DFT results

Mg3CuAl3Si2 (magnesium copper aluminum silicide) (P-62m) by DFT-r2SCAN → Cu 3d contribution to N(EF) in states per eV per Cu atom 0.11, Al 3p contribution to N(EF) in states per eV per Al atom 0.26, Si 3p contribution to N(EF) in states per eV per Si atom 0.29
intermetallic Sc5Ni2Cu (I4/mcm) by DFT-r2SCAN → Sc 3d contribution to N(EF) in states per eV per Sc atom 1.03, Ni 3d contribution to N(EF) in states per eV per Ni atom 0.30, Cu 3d contribution to N(EF) in states per eV per Cu atom 0.091
CsMnZrSe3 (Cmcm) by r2SCAN+rVV10 → Mn 3d contribution to N(EF) in states per eV per Mn atom 0.33, Zr 4d contribution to N(EF) in states per eV per Zr atom 1.08, Se 4p contribution to N(EF) in states per eV per Se atom 0.063
Zr2W2C3 (C2/m) by DFT-r2SCAN → Zr 4d contribution to N(EF) in states per eV per Zr atom 0.36, W 5d contribution to N(EF) in states per eV per W atom 0.71, C 2p contribution to N(EF) in states per eV per C atom 0.14
intermetallic CaY4Zn5 (P4/mmm) by DFT-r2SCAN → Ca 3d contribution to N(EF) in states per eV per Ca atom 0.54, Y 4d contribution to N(EF) in states per eV per Y atom 1.34, Zn 3d contribution to N(EF) in states per eV per Zn atom 0.018
intermetallic AgGa2 (P4/mmm) by DFT-r2SCAN → Ag 4d contribution to N(EF) in states per eV per Ag atom 0.070, Ga 4s contribution to N(EF) in states per eV per Ga atom 0.093, Ga 4p contribution to N(EF) in states per eV per Ga atom 0.30
Sr6CrRu2O12 (strontium chromium ruthenium oxide) (C2/m) by r2SCAN+U → Sr 4d contribution to N(EF) in states per eV per Sr atom 0.054, Cr 3d contribution to N(EF) in states per eV per Cr atom 0.22, Ru 4d contribution to N(EF) in states per eV per Ru atom 2.11, O 2p contribution to N(EF) in states per eV per O atom 0.18
Ca2Au4InGe3 (calcium gold indium germanide) (P-4m2) by DFT-r2SCAN → Ca 3d contribution to N(EF) in states per eV per Ca atom 0.29, Au 5d contribution to N(EF) in states per eV per Au atom 0.12, In 5s contribution to N(EF) in states per eV per In atom 0.094, In 5p contribution to N(EF) in states per eV per In atom 0.36, Ge 4s contribution to N(EF) in states per eV per Ge atom 0.050, Ge 4p contribution to N(EF) in states per eV per Ge atom 0.49
intermetallic Y3NiIr (C2/m) by DFT-r2SCAN → Y 4d contribution to N(EF) in states per eV per Y atom 0.90, Ni 3d contribution to N(EF) in states per eV per Ni atom 0.38, Ir 5d contribution to N(EF) in states per eV per Ir atom 0.24
TiCr6Mn2 (C2/m) by DFT-r2SCAN → Ti 3d contribution to N(EF) in states per eV per Ti atom 0.50, Cr 3d contribution to N(EF) in states per eV per Cr atom 0.30, Mn 3d contribution to N(EF) in states per eV per Mn atom 0.41
intermetallic ZrNb4 (C2/m) by DFT-r2SCAN → Zr 4d contribution to N(EF) in states per eV per Zr atom 1.25, Nb 4d contribution to N(EF) in states per eV per Nb atom 1.29
intermetallic Hf2RhGa3 (Cm) by DFT-r2SCAN → Hf 5d contribution to N(EF) in states per eV per Hf atom 0.76, Rh 4d contribution to N(EF) in states per eV per Rh atom 0.52, Ga 4s contribution to N(EF) in states per eV per Ga atom 0.020, Ga 4p contribution to N(EF) in states per eV per Ga atom 0.18